{"compound": "monoclinic Au2P3", "space_group": "C2/m", "method": "SevenNet-l3i5 (machine-learned potential)", "cell volume V (20 atoms) [Å³]": 392.7}